Calculated properties

compound  symmetry  method  result
GeSiO$_{4}$  No. 46  rigid-ion Morse (force field)  unit cell volume (24 atoms) 508.2 Å³
AlSb  F-43m  DFT-PBEsol  unit-cell volume 233.7 Å³; number of atoms in the cell 8; volume per atom 29.21 Å³
LiWOF$_{2}$  No. 1  r²SCAN+rVV10  volume of the unit cell (Z = 2) 107.5 Å³; volume per atom 10.75 Å³
Ga4Al2P3As3  Cm  DFT-PBE  volume of the unit cell (Z = 2) 533.2 Å³
In$_{2}$GaAl$_{3}$P$_{6}$  No. 157  DFT-PBE  unit-cell volume (12 atoms) 270.6 Å³
Rb$_{2}$Na$_{2}$TiSe$_{4}$  No. 21  DFT (LDA)  unit-cell volume 553.9 Å³; number of formula units Z 2
C$_{6}$H$_{4}$BClF$_{3}$AsO$_{2}$  No. 15  rVV10  cell volume V 1920 Å³; number of formula units Z 8
AgInSb  No. 107  HSE03  unit-cell volume 142.6 Å³; number of atoms in the cell 6